Computed values

formula & symmetry & system & theory & remark & result \\
\hline
HfSiO4 & I41/amd & F on O's site next to P on Si's site & HSE06 & - & (+2/0) transition level above the valence band 3.83 eV; (+2/0) transition level below the conduction band 3.41 eV; (0/-4) transition level above the valence band 6.25 eV; (0/-4) transition level below the conduction band 0.99 eV \\
Cu2MgSnTe4 & I-4 & Cu on the Mg site (Cu_Mg) & r2SCAN+rVV10 with HSE06 band edges & - & (0/-1) acceptor level above the valence band 0.05 eV; (0/-1) acceptor level below the conduction band 0.66 eV \\
ZnBe2S3 & Fdd2 & Zn-site vacancy (V_Zn) & r2SCAN with HSE06 band edges & further charges may be stable & (+2/-1) transition level above the valence band 0.61 eV; (+2/-1) transition level below the conduction band 3.49 eV; (-1/-2) double acceptor level above the valence band 1.60 eV; (-1/-2) double acceptor level below the conduction band 2.50 eV \\
Sr3Al3Ge2SbO14 & P321 & substitutional N on the O site (N_O), 6g (0.16, 0.7, 0.33) & r2SCAN with HSE06 band edges & - & (0/-1) acceptor level above the valence band 2.59 eV; (0/-1) acceptor level below the conduction band 2.88 eV \\
SrGeTeO6 & P312 & interstitial Te & HSE06 & - & (+1/0) donor level above the valence band 3.69 eV; (+1/0) donor level below the conduction band 1.44 eV \\
La2SiO4Se & Pbcm & substitutional N on the O site (N_O), site multiplicity 8, Wyckoff letter e, coordinates 0.45 0.23 0.62 & HSE06 & - & (+1/-1) transition level above the valence band 0.62 eV; (+1/-1) transition level below the conduction band 3.13 eV \\
NaSmSe2 & R-3m & Fe on Sm's site & r2SCAN+rVV10 with HSE06 band edges & 4f levels left out & (+1/0) donor level above the valence band 0.23 eV; (+1/0) donor level below the conduction band 2.31 eV; (0/-1) acceptor level above the valence band 1.37 eV; (0/-1) acceptor level below the conduction band 1.17 eV \\
Mg2HgCdSe4 & I-42m & substitutional In on the Cd site (In_Cd) & r2SCAN+rVV10 with HSE06 band edges & - & (+1/0) donor level above the valence band 1.96 eV; (+1/0) donor level below the conduction band 0.02 eV \\
fischesserite (Ag3AuSe2) & - & native Au interstitial (Au_i) & r2SCAN with HSE06 band edges & - & (+1/0) donor level above the valence band 0.88 eV; (+1/0) donor level below the conduction band 0.01 eV \\
Sn2(SO4)3 & P-1 & H at an interstitial site (H_i) & r2SCAN+rVV10 with HSE06 band edges & further charges may be stable & (+1/-1) transition level above the valence band 2.67 eV; (+1/-1) transition level below the conduction band 1.95 eV \\
K3BAs2 & C2/c & substitutional Si on the B site (Si_B) & DD-RSH-CAM & - & (+1/0) donor level above the valence band 0.90 eV; (+1/0) donor level below the conduction band 1.90 eV; (0/-1) acceptor level above the valence band 1.71 eV; (0/-1) acceptor level below the conduction band 1.10 eV \\
ordered Sc0.5Al0.5N & Pmc2_1 & substitutional Fe on the Sc site (Fe_Sc) & r2SCAN with HSE06 band edges & - & (+3/+2) triple donor level above the valence band 0.01 eV; (+3/+2) triple donor level below the conduction band 4.22 eV; (+2/+1) double donor level above the valence band 0.51 eV; (+2/+1) double donor level below the conduction band 3.72 eV; (+1/0) donor level above the valence band 0.93 eV; (+1/0) donor level below the conduction band 3.30 eV \\
ε-Ag2V4O11 & - & substitutional F on the O site (F_O), 4i Wyckoff site with reduced coordinates (0.18, 0, 0.02) & r2SCAN with HSE06 band edges & further charges may be stable & (+1/0) donor level above the valence band 1.71 eV \\
2H-WS2 & P63/mmc & interstitial Ni & HSE06 & further charges may be stable & (+1/0) donor level above the valence band 0.45 eV; (+1/0) donor level below the conduction band 1.14 eV \\
K2LiGaF6 & Fm-3m & Si on Ga's site & DD-RSH-CAM & further charges may be stable & (+1/0) donor level above the valence band 11.80 eV; (+1/0) donor level below the conduction band 1.65 eV; (0/-1) acceptor level above the valence band 11.88 eV; (0/-1) acceptor level below the conduction band 1.57 eV \\
bixbyite In2O3 & Ia-3 & Zr on In's site next to a vacancy of In & HSE06 & Zr_In–v_In(+2) can rearrange into a lower defect; the host may rearrange around Zr_In–v_In(+2); the host may rearrange around Zr_In–v_In(+1) & (+2/+1) double donor level above the valence band 0.53 eV; (+2/+1) double donor level below the conduction band 2.07 eV \\